Calculated properties

r²SCAN run on InGa3PNAs2 in Pm, 2 + 2 superlattice finished: average nearest-neighbor distance around P (CN = 4) = 2.379 Å, average nearest-neighbor distance around N (CN = 4) = 2.101 Å